Ga3Ti4Zr2C3 (space group C2/c) was studied in DFT (r2SCAN), where its Fermi-level DOS projected onto Zr 4d orbitals (per eV per Zr atom) equals 0.68, its Fermi-level DOS projected onto Ti 3d orbitals (per eV per Ti atom) equals 0.60, its Fermi-level DOS projected onto Ga 4s orbitals (per eV per Ga atom) equals 0.035, its Fermi-level DOS projected onto Ga 4p orbitals (per eV per Ga atom) equals 0.17 and its Fermi-level DOS projected onto C 2p orbitals (per eV per C atom) equals 0.050.